Simulation summary

Calculations on W$_{3}$S$_{8}$O in No. 65 with r2SCAN yield an average nearest-neighbor distance around S (CN = 2) of 2.312 Å.
Calculations on Mg$_{2}$CdZnS$_{4}$ in No. 121 with full matrix elements in PBEsol, on HSE06's bands yield an electron mobility calculated with full electron–phonon matrix elements of 270 cm2/V·s.
With r2SCAN+rVV10 with HSE06 band edges, we obtain for a TbMg(111) (Pm$\bar{3}$m)/ZnV$_{2}$O$_{6}$(201) (C2/m) stack (remark: this method failed a lab check: a barrier's change between two metals on one substrate; 4f levels left out) a barrier height Φ$_{Bn}$ of 0.35 eV and a barrier height Φ$_{Bp}$ of 3.24 eV.
Calculations on Pd7O8 in Pm-3 with r2SCAN yield a volume of 12.2 Å^3/atom.
Calculations on ML MoS$_{2}$ with an amorphous Al$_{0.7}$Hf$_{0.3}$O$_{1.2}$N$_{0.3}$ overlayer with dielectric-dependent PBE0 (remark: a learned potential made the glass; this method failed its lab check) yield a calculated E$_{g}$ (insulator) of 5.365 eV.
Calculations on TiWGe in No. 129 with r2SCAN yield a volume of 16.2 Å^3/atom.
With r2SCAN, we obtain for Cu$_{4}$Au$_{3}$Ga$_{2}$ in No. 12 a Cu 3d partial density of states at the Fermi level per eV per Cu atom of 0.089, an Au 5d partial density of states at the Fermi level per eV per Au atom of 0.082, a Ga 4s partial density of states at the Fermi level per eV per Ga atom of 0.095 and a Ga 4p partial density of states at the Fermi level per eV per Ga atom of 0.37.
Calculations on Sc$_{2}$CuAuC in No. 123 with r2SCAN yield an interband imaginary permittivity ε″ at 0.5 eV of 27, an interband imaginary permittivity ε″ at 0.75 eV of 15, an interband imaginary permittivity ε″ at 1 eV of 12, an interband imaginary permittivity ε″ at 1.25 eV of 13, an interband imaginary permittivity ε″ at 1.5 eV of 13 and an interband imaginary permittivity ε″ at 2 eV of 14.
Calculations on NbPtAl in No. 194 with r2SCAN yield a Fermi-level DOS including spin-orbit effects of 0.65 per eV per atom and an E$_{coh}$ (SOC) of 5.78 eV/atom.
With r2SCAN, we obtain for Hf10Sn2Sb6O in C2 (no spin) a D$_{calc}$ of 11.45 g/cm^3, an atomisation energy per atom of 5.27 eV/atom and a D(E$_{F}$) of 0.418 per eV per atom.
With LDA, we obtain for CaAg$_{2}$ in No. 74 a DOS near E$_{F}$ (about ±0.2 eV) of 0.363 states/eV per atom.
With r2SCAN, we obtain for Rb$_{3}$CeAc$_{3}$O$_{8}$ in No. 166 a volume of 22.0 Å^3/atom.
With r2SCAN, we obtain for ZrRuGa2 in P21/m an avg. Im ε$_{inter}$ for λ from 800 to 2500 nm of 34.
Calculations on Ba$_{4}$IrAuI$_{2}$ in No. 10 with r2SCAN+rVV10 yield a mean Bader charge on barium atoms of 1.22 e, a mean Bader charge on iridium atoms of -1.87 e, a mean Bader charge on gold atoms of -1.31 e and a mean Bader charge on iodine atoms of -0.84 e.
Calculations on TiGeSi in Cmcm with r2SCAN yield a volume of 15.2 Å^3/atom.
Calculations on holes in CsCd(NO$_{2}$)$_{3}$ (cesium cadmium nitrite) in No. 146 with r2SCAN + spin-orbit coupling yield an absolute Seebeck coefficient S(T = 600 K) at doping level N = 1e+18 cm⁻³ of 771 μV K⁻¹, an absolute Seebeck coefficient S(T = 600 K) at doping level N = 1e+19 cm⁻³ of 572 μV K⁻¹, an absolute Seebeck coefficient S(T = 600 K) at doping level N = 1e+20 cm⁻³ of 374 μV K⁻¹ and an absolute Seebeck coefficient S(T = 600 K) at doping level N = 1e+21 cm⁻³ of 175 μV K⁻¹.
With r2SCAN, we obtain for Sc$_{2}$Ni$_{2}$Ga in No. 15 an elastic constant C$_{11}$ of 187 GPa, an elastic constant C$_{12}$ of 92.6 GPa, an elastic constant C$_{13}$ of 87.2 GPa, an elastic constant C$_{22}$ of 155 GPa, an elastic constant C$_{23}$ of 91.9 GPa and an elastic constant C$_{33}$ of 168 GPa.
With r2SCAN, we obtain for a defect pair of fluorine substituting for oxygen and hafnium substituting for yttrium in cubic yttrium oxide in No. 206 a metastable E(2+/+) - E$_{VBM}$ of 3.94 eV and a metastable E(+/0) - E$_{VBM}$ of 3.86 eV.
With optB88-vdW, we obtain for Pt$_{2}$ZrS$_{4}$Te$_{2}$ in No. 156 an E$_{f}$ of -0.75 eV/atom.
With r2SCAN, we obtain for NaFeNbS3 in P21/m an average QTAIM atomic volume of Na of 9.4 Å^3, an average QTAIM atomic volume of Fe of 11.5 Å^3, an average QTAIM atomic volume of Nb of 12.6 Å^3 and an average QTAIM atomic volume of S of 26.0 Å^3.
Calculations on Bi$_{2}$NpO$_{6}$ in No. 58 with r2SCAN yield an electron effective mass m$_{n}$* (density of states) of 6.2 m0, an effective density of states for electrons at room temperature of 3.9e+20 cm^-3, an energy separation to the next conduction band of the same spin of 0.00 eV, an energy distance to the bottom of the conduction band of opposite spin of 0.11 eV, a density-of-states mass m$_{d}$* for holes of 19 m0 and an effective density of states for holes at room temperature of 2.1e+21 cm^-3.
Calculations on MoAl in No. 51 with PBEsol+DMFT yield a largest persistent d-electron local moment in the paramagnet of 0.123 μ_B, a largest instantaneous d-electron local moment of 1.743 μ_B and a mass enhancement m*/m of 1.111.
Calculations on Ca$_{3}$Ni$_{2}$ in No. 65 with r2SCAN yield a Ca 3d partial density of states at the Fermi level per eV per Ca atom of 0.38 and a Ni 3d partial density of states at the Fermi level per eV per Ni atom of 0.54.
With r2SCAN with HSE06 band edges, we obtain for nitrogen substituting for oxygen in Sr$_{4}$AlNbO$_{8}$ in No. 14 (site 4e at 0.05 0.71 0.87) a ZPL energy for electron capture by the 0 charge state of 2.82 eV, a relaxation energy for electron capture in charge state 0 of 1.45 eV, an average phonon energy for electron capture in charge state 0 of 55 meV, a lower bound on the Huang–Rhys factor S for electron capture in charge state 0 of 26.1, a classical activation energy for non-radiative electron capture by a centre of charge 0 of 0.33 eV and a vertical emission energy for radiative electron capture by the 0 state of 1.37 eV.
With r2SCAN+rVV10 shifted to the HSE06 gap, we obtain for Ac$_{2}$SnBr$_{8}$ in No. 12 an optical absorption edge at 1 μm⁻¹ (direct transitions only) of 3.64 eV, a calculated onset–gap separation (E$_{onset}$ − E$_{gap}$) of 0.27 eV, an optical absorption edge at 10 μm⁻¹ (direct transitions only) of 4.12 eV, a direct optical absorption coefficient α at λ = 589 nm of 0.00 per μm and a photovoltaic efficiency limit of a 0.5 μm film from direct optical transitions of 0.7 %.
With r2SCAN, we obtain for Mo$_{3}$Rh$_{2}$Pt$_{2}$ in No. 2 an E$_{f}$ of -0.22 eV/atom.
Calculations on an arsenic-on-sulfur antisite in Cs$_{3}$AsS$_{4}$ (cesium tetrathioarsenate) in No. 62 (site 8d at 0.17 0.59 0.96) with r2SCAN+rVV10 with HSE06 band edges yield a luminescence band width at room temperature for capture of a hole by the defect with charge -1 of 0.39 eV.
With r2SCAN+rVV10 shifted to the HSE06 gap, we obtain for C$_{14}$H$_{12}$F$_{2}$MgO$_{6}$ in No. 14 a n$_{∞}$ of 1.70, a high-frequency dielectric constant of 2.90, a n(589 nm) of 1.75, a birefringence in the long-wavelength limit of 0.379, an optical birefringence at 589 nm of 0.430 and an Abbe no. of 23.
With RPBE, we obtain for a (001)-oriented NaRhSn surface in No. 129 a DFT-RPBE CO adsorption energy of -0.15 eV.
With r2SCAN, we obtain for Nb$_{3}$VW$_{4}$ in No. 123 a (ρλ)_max (worst transport axis) of 9.20 ×10⁻¹⁶ Ω m².
Calculations on Ta$_{3}$Co$_{2}$In$_{3}$ in No. 189 with HSE06 yield an E$_{f}$ of 0.00 eV/atom.
Calculations on Ca(100) (Fm$\bar{3}$m) on NbPd$_{3}$(001) (I4/mmm) with r2SCAN+rVV10 yield a work of separation of 2.57 J/m2, a smallest cross-interface atomic separation of 2.90 Å and a contact potential difference Φ(Ca) − Φ(NbPd$_{3}$) of -1.53 eV.